Task: estimate the r²SCAN result for hexagonal Sc$_6$WTe$_2$ (P$\bar{6}$2m).
Answer: real part of the dielectric constant at a wavelength of 633 nm 0.03 and imaginary part of the relative permittivity at 633 nm 24

Task: estimate the r²SCAN result for orthorhombic ScNiRu (Imma).
Answer: real part of the dielectric constant at a wavelength of 633 nm -7.1 and imaginary part of the relative permittivity at 633 nm 31

Task: estimate the r²SCAN result for Mg14NiSn (Amm2).
Answer: real part of the dielectric constant at a wavelength of 633 nm -30 and imaginary part of the relative permittivity at 633 nm 19

Q: What does r²SCAN give for trigonal ordered Hf$_{0.5}$Zr$_{0.5}$Sb$_{0.5}$As$_{0.5}$ (P$\bar{3}$m1)?
A: The real part of the dielectric constant at a wavelength of 633 nm is 4.3 and the imaginary part of the relative permittivity at 633 nm is 16.

Task: estimate the r²SCAN result for orthorhombic La$_4$PtAg$_3$ (Pmm2).
Answer: real part of the dielectric constant at a wavelength of 633 nm -5.7 and imaginary part of the relative permittivity at 633 nm 9.5

Q: What does r²SCAN give for cubic HfMnRu$_2$ (Fm$\bar{3}$m)?
A: The real part of the dielectric constant at a wavelength of 633 nm is 3.5 and the imaginary part of the relative permittivity at 633 nm is 19.

Task: estimate the r²SCAN result for SrAu10In (Pmmm).
Answer: real part of the dielectric constant at a wavelength of 633 nm -8.2 and imaginary part of the relative permittivity at 633 nm 13

Q: What does r²SCAN+rVV10 give for monoclinic La$_3$Y$_2$ScTe$_6$ (C2/m)?
A: The real part of the dielectric constant at a wavelength of 633 nm is -0.90 and the imaginary part of the relative permittivity at 633 nm is 3.6.

Q: What does r²SCAN give for monoclinic La$_2$In$_3$Al$_2$ (C2/m)?
A: The real part of the dielectric constant at a wavelength of 633 nm is -1.4 and the imaginary part of the relative permittivity at 633 nm is 26.

Task: estimate the r²SCAN result for Ba2RhTiO6 (Fm-3m).
Answer: real part of the dielectric constant at a wavelength of 633 nm 7.4 and imaginary part of the relative permittivity at 633 nm 2.4

Task: estimate the r²SCAN result for MgCuAu6 (P4/mmm).
Answer: real part of the dielectric constant at a wavelength of 633 nm -12 and imaginary part of the relative permittivity at 633 nm 3.8

Task: estimate the r²SCAN result for orthorhombic ScCoSn$_3$ (Cmmm).
Answer: real part of the dielectric constant at a wavelength of 633 nm 6.1 and imaginary part of the relative permittivity at 633 nm 23

Q: What does r²SCAN give for orthorhombic Sc$_2$MoC$_3$ (Pbam)?
A: The real part of the dielectric constant at a wavelength of 633 nm is 1.8 and the imaginary part of the relative permittivity at 633 nm is 13.

Q: What does r²SCAN give for monoclinic ScRhZn$_{11}$ (C2/m)?
A: The real part of the dielectric constant at a wavelength of 633 nm is -6.1 and the imaginary part of the relative permittivity at 633 nm is 18.

Task: estimate the r²SCAN+rVV10 result for monoclinic Rb$_3$Y$_2$ZrS$_6$ (C2/m).
Answer: real part of the dielectric constant at a wavelength of 633 nm 4.7 and imaginary part of the relative permittivity at 633 nm 0.48

Task: estimate the r²SCAN+rVV10 result for monoclinic PdInBi$_3$ (C2/m).
Answer: real part of the dielectric constant at a wavelength of 633 nm -13 and imaginary part of the relative permittivity at 633 nm 33

Task: estimate the r²SCAN result for orthorhombic Mg$_3$NiIn (Pmma).
Answer: real part of the dielectric constant at a wavelength of 633 nm -12 and imaginary part of the relative permittivity at 633 nm 24

Task: estimate the r²SCAN result for pyrite-type CuSe$_2$.
Answer: real part of the dielectric constant at a wavelength of 633 nm 7.0 and imaginary part of the relative permittivity at 633 nm 3.9

Q: What does r²SCAN give for tetragonal Ca$_2$CuZn$_3$Ga$_4$ (P$\bar{4}$m2)?
A: The real part of the dielectric constant at a wavelength of 633 nm is -13 and the imaginary part of the relative permittivity at 633 nm is 14.

Q: What does r²SCAN give for tetragonal Mg$_5$Ag$_2$In (I4/mcm)?
A: The real part of the dielectric constant at a wavelength of 633 nm is -29 and the imaginary part of the relative permittivity at 633 nm is 16.

Q: What does r²SCAN+rVV10 give for rhombohedral CsK$_2$Pt$_3$P$_2$ (R$\bar{3}$m)?
A: The real part of the dielectric constant at a wavelength of 633 nm is 1.3 and the imaginary part of the relative permittivity at 633 nm is 7.5.

Q: What does r²SCAN give for monoclinic Y$_6$CN$_2$S$_3$ (C2/m)?
A: The real part of the dielectric constant at a wavelength of 633 nm is 3.1 and the imaginary part of the relative permittivity at 633 nm is 1.9.

Q: What does r²SCAN give for tetragonal HoSe$_2$ (P4/nmm)?
A: The real part of the dielectric constant at a wavelength of 633 nm is 1.2 and the imaginary part of the relative permittivity at 633 nm is 1.8.

Q: What does r²SCAN give for cubic V$_6$SiP (Pm$\bar{3}$)?
A: The real part of the dielectric constant at a wavelength of 633 nm is 4.2 and the imaginary part of the relative permittivity at 633 nm is 33.